First-principles data

| Crystal | Symmetry | Theory | Result |
|---|---|---|---|
| Cu2CeSi2 | I4/mmm | MACE-MPA-0 (machine-learned potential) | volume of the conventional unit cell 165.1 Å³; number of atoms in the cell 10; volume per atom 16.51 Å³ |
| tetragonal Mg$_{4}$ZnSn | P4/mmm, tetragonal | HSE06 hybrid DFT | volume of the conventional unit cell (6 atoms) 146.4 Å³ |